r²SCAN gives Ga2La8Ni [C2/m, #12] an E above hull of 24 meV per atom, a cohesive energy (E_coh) of 4.11 eV per atom, a total density of states (TDOS) at E_F of 0.81 per eV per atom, a bare linear specific-heat coefficient γ_b of 20.9 mJ/(mol K²) and a density ρ of 6.65 g/cm^3. r²SCAN gives G-phase Co16Si7Ti6 a phonon entropy at 50 K of 20 J/(mol K), a phonon entropy at 100 K of 139 J/(mol K), a phonon entropy at 200 K of 438 J/(mol K), a phonon entropy at 298 K of 673 J/(mol K), a phonon entropy at 600 K of 1143 J/(mol K) and a phonon entropy at 1000 K of 1502 J/(mol K).